Within r2SCAN+rVV10, RbPaSeS2 (P4/mmm) is found to have an energy above hull of 5 meV/atom, a cohesive energy of 5.04 eV/atom, a density of 5.08 g/cm³ and a formation energy with spin-orbit coupling of -1.740 eV/atom.
La2IrIn (Cmcm) was studied in r2SCAN, where its elastic constant (C44) equals 17.4 GPa, its elastic constant (C55) equals 21.3 GPa and its elastic constant (C66) equals 27.4 GPa.